DFT results

Crystal  Space group  Theory  Result
TiTa₂W₃  P2/m  MACE-MPA-0 (machine-learned potential)  conventional cell volume 100.3 Å³; number of formula units Z 1; volume per atom 16.72 Å³
CdZn₅SSe₅  P3m1  Stillinger-Weber (force field)  conventional cell volume (12 atoms) 277.5 Å³; volume per atom 23.12 Å³